Computed values

crystal	symmetry	method	result
triclinic aluminum titanium vanadium oxide (AlTi2VO6)	P1, #1	r²SCAN+U	cV(298 K) 0.678 kJ/(kg K)
monoclinic calcium lead tin telluride (CaPb2SnTe4)	P2/m, #10	HSE06	average volume per atom 33.6 Å³ per atom
triclinic Ge1 Pb3 Sn2 Te6	P1, #1	PBEsol	crystallographic density Dx 7.465 g/cm³; mean nearest-neighbor separation 3.039 Å; a-axis lattice constant 7.716 Å; unit cell dimension b 7.737 Å; unit cell dimension c 7.740 Å; average bond length from Ge to its 6 closest atoms 3.031 Å
Er3Si5 on top of Si(001), with In segregated at the interface	-	r2SCAN	areal energy density of the interface 0.96 J m⁻²